{"compound": "ThLi2Rb2Te4", "space_group": "C2/m", "method": "r2SCAN+rVV10 shifted to the HSE06 gap", "theoretical energy difference ΔE (absorption onset minus band gap) [eV]": 0.23, "E_onset (direct absorption, α = 10/μm) [eV]": 3.05, "α_dir(589 nm) [per μm]": 0.12, "ideal PCE at 0.5 μm absorber thickness (direct transitions only) [%]": 16.2}
{"compound": "praseodymium pentaphosphide", "space_group": "P21/m", "method": "r2SCAN shifted to the HSE06 gap", "remark": "4f levels left out", "theoretical energy difference ΔE (absorption onset minus band gap) [eV]": 0.93, "E_onset (direct absorption, α = 10/μm) [eV]": 2.21, "α_dir(589 nm) [per μm]": 8.2, "ideal PCE at 0.5 μm absorber thickness (direct transitions only) [%]": 6.6}
{"compound": "Cs3Tl2NpCl9", "space_group": "P-3m1", "method": "r2SCAN+rVV10 shifted to the HSE06 gap", "theoretical energy difference ΔE (absorption onset minus band gap) [eV]": 0.08, "E_onset (direct absorption, α = 10/μm) [eV]": 4.25, "α_dir(589 nm) [per μm]": 7.9, "ideal PCE at 0.5 μm absorber thickness (direct transitions only) [%]": 25.5}
{"compound": "SnGaAgS4", "space_group": "I-4", "method": "r2SCAN+rVV10 shifted to the HSE06 gap", "theoretical energy difference ΔE (absorption onset minus band gap) [eV]": 0.03, "E_onset (direct absorption, α = 10/μm) [eV]": 3.25, "α_dir(589 nm) [per μm]": 0.00, "ideal PCE at 0.5 μm absorber thickness (direct transitions only) [%]": 10.0}